Simulation summary

According to HSE, Sn2HfTe6 (space group C2/m) (on the lattice of Sn2TiTe6) has a density of states N(E) averaged over approximately E$_F$ ± 0.2 eV of 0.561 states/eV per atom.
According to r²SCAN, RuSi (space group I4/mmm) has a shear modulus of 113 GPa and an elastic modulus of 293 GPa.